Formula	Symmetry	Method	Enthalpy of formation [eV atom⁻¹]	experiment
K2O	P4/nmm	r2SCAN	-1.10	K2O (Fm-3m): formation enthalpy = -86 kcal/mol, or -1.24 eV/atom (298 K)
tetragonal CsN3	-	r2SCAN	-0.19	formation enthalpy = -2.4 kcal/mol (298 K)
MnFe2CoB4	Pm	PBE	-0.39	-
MnVO(PO4)	P-1	r2SCAN+U	-2.47	-